Calculated properties

We ran r²SCAN with HSE06 band edges on interstitial H in Cu2ZnSiS4 (space group Pc) and found that its zero phonon line (hole capture at charge 0) is 1.53 eV and its relaxation energy (hole capture at charge 0) is 1.02 eV.